We ran r²SCAN on V3WSi2C2 (space group P3m1) (at the lattice parameters of V3WAl2C2) and found that its mean nearest-neighbor separation is 2.215 Å and its mean bond length between the Si site and its 12 nearest neighbours is 2.808 Å.

We ran rev-vdW-DF2 on ordered W0.75Mo0.25 (space group Pm-3n) (remark: doubtful) and found that its density of states N(E) averaged over approximately EF ± 0.2 eV is 0.425 states/eV per atom.

When BaSrBi2O6 (space group P21) is calculated with r2SCAN + spin-orbit coupling (remark: The undoped crystal's own electrons and holes change the coefficient by 10 μV/K or more up to 10¹⁸ per cm³ at 600 K and up to 10¹⁹ at 900 K, and the second set's often at heavier doping and lower temperature too. Those values, of which some even have their sign reversed, hang on the gap, and on giving electrons and holes the same relaxation time. r2SCAN usually makes a gap too narrow. HSE06 gives these bands a gap of 1.00 eV), the undoped Seebeck coefficient at 600 K is -186 uV/K and the undoped Seebeck coefficient at 900 K is -143 uV/K.

When Co4AgRu5 (space group P4/mmm) is calculated with PET-OMat-S (machine-learned potential), the E_f is 0.3 eV/atom.

When BaPb2(BO3)2 (space group P-3) is calculated with HSE, the theoretical minimum direct band gap is 4.43 eV, the theoretical Eg^SOC is 4.22 eV and the theoretical minimum direct band gap with spin-orbit coupling is 4.39 eV.

When TiMnCoSn (space group F-43m) (temperature: 600 K) is calculated with r²SCAN, the frequency below which phonons contribute 50% of κL is 54 cm^-1 and the frequency below which phonons contribute 90% of κL is 147 cm^-1.

We ran r²SCAN on W2NiP3 (space group C2/m) and found that its theoretical Eg^SOC is 0.00 eV.

We ran r2SCAN shifted to the HSE06 gap on KH3F4 (space group R-3c) and found that its direct-transition absorption onset at α = 1 × 10⁴ cm⁻¹ is 10.07 eV, its theoretical E_onset − Eg is 0.08 eV, its direct-transition absorption onset at α = 10 × 10⁴ cm⁻¹ is 10.72 eV, its α_direct at λ = 589 nm is 0.00 per μm and its limiting efficiency of a 0.5-micrometre-thick solar cell based on the direct absorption spectrum is 0.0 %.